tetragonal Pb1 Sb1 Ti2 Zr2 [I4mm] by r2SCAN meta-GGA → frequency of the lowest Γ-point optical mode (negative values denote imaginary frequencies) 78.60 1/cm
YSc3O8 [Cm] by MACE-MPA-0 (machine-learned potential) → frequency of the lowest Γ-point optical mode (negative values denote imaginary frequencies) 140.5 1/cm
tetragonal Al2 Co1 Ir2 Ti2 V1 [P-4m2], 33% unlike-species pairs, P-4m2 ordering by PET-OMat-S (machine-learned potential) → ΔE relative to the P-4m2 ordered structure (100% unlike pairs) 82.63 meV/atom
La3Al3Si2 [Cmcm] by r2SCAN meta-GGA → avg. Bader vol. (La) 25.1 Å3, avg. Bader vol. (Al) 19.2 Å3, avg. Bader vol. (Si) 32.1 Å3